r2SCAN run on tetragonal BaSr3Mg4 (P4/mmm) finished: D(EF) = 0.85 per eV per atom
r2SCAN run on orthorhombic Y2Cu4Zn5 (Immm) finished: D(EF) = 0.41 per eV per atom
r2SCAN run on monoclinic CrFe2Pt8 (C2/m) finished: D(EF) = 0.70 per eV per atom
r2SCAN run on V6CuAl5 (Immm) finished: D(EF) = 0.27 per eV per atom
r2SCAN run on orthorhombic SrCoIn4 (Pmma) finished: D(EF) = 0.28 per eV per atom
r2SCAN run on rhombohedral Zr2FeCo3 (R-3m) finished: D(EF) = 0.73 per eV per atom
r2SCAN run on orthorhombic Lu3Pd5 (Cmcm) finished: D(EF) = 0.31 per eV per atom
r2SCAN run on Nb3Ni20B6 (Fm-3m) finished: D(EF) = 0.67 per eV per atom